Task: estimate the r2SCAN+U result for NiFeO$_{5}$As [#2].
Answer: unit-cell volume (32 atoms) 352.3 Å³